At the r²SCAN+rVV10 level, Ca(111) on top of WSi<sub>2</sub>(110) (molybdenum disilicide structure) (remark: this method failed its lab check) shows a work of separation of 2.17 J m-2, a work of adhesion (capped at twice the metal surface energy) of 1.12 J m-2 and a Young contact angle θ<sub>Y</sub> of 0 degrees.
At the r²SCAN+rVV10 level, La4PtTe2Se (P2/m) shows a volume of 31 Å³ per atom.
According to DFT (r2SCAN), Sc3IrGe3 (Cmcm) has an absorption cross section per unit volume of a small sphere in water from 400 to 700 nm of 14 μm²/μm³ and an absorption cross section per unit volume of a small sphere in water from 700 to 1350 nm of 5.9 μm²/μm³.
At the PET-OMat-S (machine-learned potential) level, Ti<sub>2</sub>AgZn (I4/mmm, no. 139) shows a bulk modulus K of 98 GPa.
At the hybrid DFT (HSE06) level, K<sub>2</sub>LaNpO<sub>6</sub> (Fm-3m, no. 225) shows a calculated direct gap E<sub>g</sub>^dir of 3.16 eV, a calculated band gap including spin-orbit coupling of 2.68 eV and a calculated smallest direct gap including spin–orbit coupling (SOC) of 2.72 eV.
According to DFT (r2SCAN), Y2Pd3Ga4 (Cmce) has a g(E<sub>F</sub>) of 0.48 per eV per atom.
At the PET-OMat-S (machine-learned potential) level, In<sub>3</sub>Al<sub>2</sub>P<sub>5</sub> (I-4m2, no. 119) shows a lowest ω<sub>opt</sub>(Γ) (< 0 if imaginary) of 57.56 1/cm.
At the r²SCAN + SOC level, Y<sub>2</sub>S<sub>3</sub> (Pnma, no. 62) (remark: The undoped crystal's own electrons and holes change the coefficient by 10 μV/K or more up to 10¹⁸ per cm³ at 900 K, and the second set's often at heavier doping and lower temperature too. Those values hang on the gap, and on giving electrons and holes the same relaxation time. r2SCAN usually makes a gap too narrow. HSE06 gives these bands a gap of 1.44 eV) shows a S<sub>undoped</sub>(600 K) of -324 uV/K and a S<sub>undoped</sub>(900 K) of -295 uV/K.
At the r²SCAN + SOC level, Cd<sub>2</sub>OS (I-42d, no. 122) (remark: The undoped crystal's own electrons and holes change the coefficient by 10 μV/K or more up to 10¹⁸ per cm³ at 600 K and up to 10¹⁹ at 900 K, and the second set's often at heavier doping and lower temperature too. Those values, of which some even have their sign reversed, hang on the gap, and on giving electrons and holes the same relaxation time. r2SCAN usually makes a gap too narrow. HSE06 gives these bands a gap of 1.33 eV) shows a σ<sub>a</sub>/τ (undoped, 600 K) of 0.0090 ×10¹⁸ per Ω m s, a σ<sub>a</sub>/τ (undoped, 900 K) of 0.15 ×10¹⁸ per Ω m s, an intrinsic σ/τ along c at 600 K of 0.010 ×10¹⁸ per Ω m s and an intrinsic σ/τ along c at 900 K of 0.16 ×10¹⁸ per Ω m s.
According to DFT (r2SCAN), Pt<sub>4</sub>GaSi<sub>3</sub> (Pm, no. 6) has a Pt 5d PDOS per atom integrated over occupied states of 8.9, an occupied Pt 5d band center relative to the Fermi level of -4.70 eV, a Ga 4s PDOS per atom integrated over occupied states of 1.2, an occupied Ga 4s band center relative to the Fermi level of -7.49 eV, a Ga 4p PDOS per atom integrated over occupied states of 2.2 and an occupied Ga 4p band center relative to the Fermi level of -4.65 eV.
According to r²SCAN+rVV10, a (11-20) slab of MgCd<sub>4</sub>S<sub>5</sub> (R3m, no. 160) (terminated by MgCd<sub>4</sub>S<sub>5</sub> over MgCd<sub>4</sub>S<sub>5</sub>) has a vertical relaxation of surface cadmium (negative towards the centre of the slab) of -0.42 Å and a vertical relaxation of surface magnesium (negative towards the centre of the slab) of -0.45 Å.
According to r²SCAN + SOC, hole carriers in CsCuO (Cmcm, no. 63) (remark: The undoped crystal's own electrons and holes change the coefficient by 10 μV/K or more up to 10¹⁸ per cm³ at 900 K, and the second set's often at heavier doping and lower temperature too. Those values hang on the gap, and on giving electrons and holes the same relaxation time. r2SCAN usually makes a gap too narrow. HSE06 gives these bands a gap of 2.20 eV) has a largest ratio of power factor to scattering time at 300 K of 24 ×10¹⁰ W/(m K² s), a largest ratio of power factor to scattering time at 600 K of 44 ×10¹⁰ W/(m K² s) and a largest ratio of power factor to scattering time at 900 K of 55 ×10¹⁰ W/(m K² s).
At the the RPA on formation and cohesion (on r²SCAN's orbitals) level, dolomite-type SrSn(BO3)2 (R-3) shows an atomisation energy per atom within the random phase approximation (RPA) of 5.75 eV per atom.
At the hybrid DFT (HSE06) level, arsenic on the bismuth site in In<sub>2</sub>PBi (I-42d, no. 122) (1 in 8) (remark: doubtful: it includes the strain energy of another functional's geometry) shows an energy of substitution of -0.5 eV.
At the r²SCAN+U level, NaAg<sub>2</sub>PuCl<sub>6</sub> (R-3, no. 148) shows a volume of 27 Å³ per atom.
According to DFT (r2SCAN), Sr<sub>2</sub>Mg<sub>3</sub>GaSn<sub>4</sub> (P-4m2, no. 115) has a R at λ = 450 nm of 60 %, a R at λ = 550 nm of 49 %, a R at λ = 633 nm of 52 % and a R at λ = 650 nm of 52 %.